DFT results

Pb4Zn2SnTe7 (R3m) by DFT (r2SCAN) => unit cell volume (hexagonal axes, 42 atoms) 1396 Å³
orthorhombic PdS2 (Pbca) by rVV10 => unit cell volume 237.4 Å³, number of formula units Z 4, volume per atom 19.78 Å³
Ta2Mo (P4/nmm) by SevenNet-l3i5 (machine-learned potential) => unit cell volume (6 atoms) 104.4 Å³, volume per atom 17.41 Å³
UTc2Ni (I4/mmm) by DFT (r2SCAN) => unit cell volume (Z = 2) 121.2 Å³
GaScO3 (Cm) by MACE-MPA-0+D3(BJ) (machine-learned potential) => unit cell volume (Z = 4) 237.3 Å³
La5As2P2Sb (C2/m) by DFT (PBEsol) => unit cell volume 574.1 Å³, number of formula units Z 2
Ti2Ir2PtZn (C2/m) by DFT (r2SCAN) => unit cell volume (12 atoms) 175.3 Å³
MgCd3S4 (I-42m) by DFT (r2SCAN) => unit cell volume 394.4 Å³, number of atoms in the cell 16
MnWO4 (P2/c) by r²SCAN+rVV10 => unit cell volume 135.1 Å³, number of atoms in the cell 12
Bi2Te3 (R-3m) by PBE+D3(BJ) => unit cell volume (hexagonal axes) 504.9 Å³, number of formula units Z 3
Co4GaAl3 (Im-3m) by DFT (r2SCAN) => unit cell volume 183.2 Å³, number of formula units Z 2
LaY3Al4O12 (Im-3m) by DFT (PBE) => unit cell volume (40 atoms) 417.8 Å³
Cs2KCo3Se6 (C2/m) by hybrid DFT (HSE06) => unit cell volume (Z = 2) 550.4 Å³
TaNiPt4 (Cmmm) by DFT (r2SCAN) => unit cell volume (12 atoms) 177.8 Å³
ScRhAgAu (Pmmm) by DFT (r2SCAN) => unit cell volume 66.16 Å³, number of formula units Z 1
Li3PTe4 (Pmn2_1) by PET-OMat-S (machine-learned potential) => unit cell volume 483.8 Å³, number of atoms in the cell 16
rhombohedral perovskite KNbO3 by r²SCAN0 => unit cell volume (hexagonal axes) 190.9 Å³, number of atoms in the cell 15
LiNbO3-type MgTiO3 (R3c) by rigid-ion Morse (force field) => unit cell volume (hexagonal axes, Z = 6) 308.6 Å³
Ge2Bi2Se5 (Cm) by DFT (PBEsol) => unit cell volume 475.4 Å³, number of atoms in the cell 18
MnAl6Si2 (P-62m) by HISS => unit cell volume 134.6 Å³, number of formula units Z 1
NaYbO2 (R-3m) by r²SCAN+rVV10 => unit cell volume (hexagonal axes) 153.9 Å³, number of atoms in the cell 12
SnSe2 (Pbcn) by MACE-MPA-0 (machine-learned potential) => unit cell volume (Z = 4) 324.9 Å³, volume per atom 27.08 Å³
Sc4In2C (I4/mmm) by r²SCAN+rVV10 => unit cell volume (Z = 2) 297.5 Å³
AgCoAl (I4mm) by DFT (r2SCAN) => unit cell volume (Z = 2) 81.44 Å³